Within r2SCAN meta-GGA, Al2InSc5 [I4/mcm] is found to have a cell volume (Z = 4) of 719.0 Å³ and a volume per atom of 22.47 Å³.
Within HSE06+D3, Mo2WSe2S4 [Cmcm] is found to have a unit-cell volume of 627.8 Å³, a number of formula units Z of 4 and a volume per atom of 17.44 Å³.
Be2HgCd2Te5 [R3m] was studied in DFT (PBEsol), where its unit cell volume (hexagonal axes) equals 875.2 Å³, its number of atoms in the cell equals 30 and its volume per atom equals 29.17 Å³.
Within r2SCAN+SOC, CaNb2Pt2 [I4/mmm] is found to have a unit cell volume (Z = 2) of 206.8 Å³.